Calculated properties

| Crystal | Space group | Method | Remark | Result |
|---|---|---|---|---|
| Ga4PAs2Sb | Pm | DFT (PBE) | - | volume of the conventional unit cell 196.1 Å³; number of atoms in the cell 8 |
| lithium fluoride | P6₃/mmc | HSE06 hybrid DFT | - | unit cell volume 37.80 Å³; number of formula units Z 2 |
| Sc₆UO₁₂ | R3̄ | r2SCAN meta-GGA | - | cell volume (hexagonal axes, 57 atoms) 678.3 Å³ |
| BeMg3Hg3S7 | R3m | SevenNet-0 (machine-learned potential) | - | conventional cell volume (hexagonal axes, 42 atoms) 984.4 Å³ |
| V3Nb3Si2 | R32 | MACE-MPA-0 (machine-learned potential) | - | volume of the conventional unit cell (hexagonal axes, 24 atoms) 355.6 Å³; volume per atom 14.81 Å³ |
| Ra₄BaS₅ | P6₃/mmc | r²SCAN+rVV10 | - | unit cell volume (20 atoms) 700.6 Å³ |
| Sr₄MnN₄ | P1̄ | r2SCAN meta-GGA | - | cell volume V (18 atoms) 344.5 Å³ |
| CaCP2 | R-3m | SevenNet-l3i5 (machine-learned potential) | doubtful: it relaxed to a cell whose proportions differ from the given one's by over 8% | unit cell volume (hexagonal axes, Z = 3) 322.8 Å³; volume per atom 26.90 Å³ |
| GeSi₆ | R3m | MACE-MPA-0 (machine-learned potential) | - | conventional cell volume (hexagonal axes, 42 atoms) 873.6 Å³ |
| Sc₃IrCuNiAl₃ | P6̄2m | DFT (PBEsol) | - | unit-cell volume (18 atoms) 296.8 Å³; volume per atom 16.49 Å³ |
| Nb2BAs | P63/mmc | r2SCAN meta-GGA | - | unit cell volume 119.2 Å³; number of formula units Z 2; volume per atom 14.90 Å³ |
| GaAlP2 | P-4m2 | PET-OMAD-S (machine-learned potential) | - | cell volume 81.18 Å³; number of atoms in the cell 4 |